{"compound": "Ti4Mo3", "space_group": "Cm", "method": "r2SCAN meta-GGA", "elastic stiffness constant C11 [GPa]": 246, "elastic stiffness constant C12 [GPa]": 115, "elastic stiffness constant C13 [GPa]": 118, "elastic stiffness constant C22 [GPa]": 288, "elastic stiffness constant C23 [GPa]": 109, "elastic stiffness constant C33 [GPa]": 233}
{"compound": "KCrF6", "space_group": "R-3", "method": "r2SCAN+U", "effective density of states at the valence band edge at room temperature [cm⁻³]": 9e+20, "energy offset ΔE to the next same-spin valence band [eV]": 1.28, "depth of the opposite-spin valence-band top below the VBM [eV]": 1.36}
{"compound": "PrZn5", "space_group": "P6/mmm", "method": "r2SCAN meta-GGA", "superconducting energy gap in the absence of 4f moments [meV]": 0.18, "superconducting gap spread without 4f moments [%]": 76, "λ_L (no 4f moments) [nm]": 55, "superconducting ξ with 4f magnetism excluded [nm]": 480, "electronic heat capacity coefficient renormalised by electron-phonon coupling [mJ/(K² mol of formula units)]": 7.2, "Fermi-level density of states g(E_F) summed over spin [per eV per atom]": 0.33}
{"compound": "Ho2Fe2O7", "space_group": "Fd-3m", "method": "r2SCAN+U", "Ho-5d N(E_F) per eV per Ho atom": 0.015, "Fe-3d N(E_F) per eV per Fe atom": 0.18, "O-2p N(E_F) per eV per O atom": 0.20}
{"compound": "La3Ce2UN6", "space_group": "C2/m", "method": "HSE06 hybrid DFT", "magnitude of the largest U magnetic moment within atomic spheres [μ_B]": 0.90, "magnitude of the largest Ce magnetic moment within atomic spheres [μ_B]": 0.87}
{"compound": "Pr3Pt3Sb4", "space_group": "I-43d", "method": "r2SCAN meta-GGA", "average partial charge on praseodymium by Bader partitioning [e]": 1.64, "average partial charge on platinum by Bader partitioning [e]": -1.29, "average partial charge on antimony by Bader partitioning [e]": -0.26}
{"compound": "YOF", "space_group": "R-3m", "system": "Ga migration by the interstitial mechanism, rhombohedral, charge +3", "method": "r2SCAN meta-GGA", "remark": "In r2SCAN a form with the displaced host atom further from the guest, or the host further rearranged, lies up to 0.4 eV below the lowest compact form; In r2SCAN the search met a form with two or more host atoms on other elements' sites, 2.1 eV under the path's top", "(0 0 1) in-plane migration barrier [eV]": 2.00, "migration barrier ΔE_m in all three dimensions (upper limit) [eV]": 3.44}
{"compound": "calcium ferrite-type strontium scandate", "system": "H interstitial (H_i), optimal growth conditions for forming the defect", "method": "r2SCAN with HSE06 band edges", "formation energy (E_F = E_g/2) [eV]": 0.91}
{"compound": "TlBS2", "space_group": "R-3m", "method": "r2SCAN shifted to the HSE06 gap", "n_∞": 2.59, "high-frequency dielectric constant": 6.71, "index of refraction n for 589 nm light": 2.82, "zero-frequency electronic birefringence Δn(0)": 0.083, "optical anisotropy Δn (589 nm)": 0.118, "direct-transition absorption onset at α = 1 × 10⁴ cm⁻¹ [eV]": 2.65}
{"compound": "η-Mn3N2", "space_group": "I4/mmm", "method": "PBEsol+DMFT at 600 K", "magnetic-ion contribution to the states at the poorer edge of the DMFT gap (0 if there is no gap or a wide band sets it) [%]": 0.00, "average long-lived magnetic moment of the Mn atoms from DMFT [μ_B]": 4.20}
{"compound": "WVTiC3", "space_group": "P-6", "method": "PET-OMat-S (machine-learned potential)", "bulk modulus B [GPa]": 290}
{"compound": "B7NP6", "space_group": "I-4m2", "system": "uniaxial strain ε = -3.6% along [001]", "method": "HSE06 hybrid DFT", "lattice parameter along the a axis [Å]": 3.141, "lattice parameter c [Å]": 29.65, "volumetric mass density [g/cm3]": 3.129, "mean nearest-neighbor separation [Å]": 1.884, "d_min(P–first shell) [Å]": 1.914, "longest P–X distance (X = first-shell neighbor) [Å]": 1.921}
{"compound": "Cs2AuO2", "space_group": "I4/mmm", "method": "HSE06 hybrid DFT", "magnitude of the largest O magnetic moment within atomic spheres [μ_B]": 0.35, "magnitude of the largest Au magnetic moment within atomic spheres [μ_B]": 0.23}
{"compound": "Zr6CN5", "space_group": "P-3m1", "method": "r2SCAN meta-GGA", "phonon resistivity ρ_ph perpendicular to c at room temperature [micro-ohm cm]": 16.70, "c-axis electron-phonon resistivity at room temperature [micro-ohm cm]": 21.75, "electron-phonon coupling constant λ": 0.704, "mean free path of electrons at room temperature [nm]": 5.416}
{"compound": "rhenium trioxide fluoride", "space_group": "P2/c", "method": "HSE06 hybrid DFT", "calculated lowest direct bandgap [eV]": 4.58, "calculated energy gap including spin-orbit interaction [eV]": 4.48}
{"compound": "Sc3ZnIn", "space_group": "Cmcm", "method": "r2SCAN meta-GGA", "heat of formation [eV atom⁻¹]": -0.4}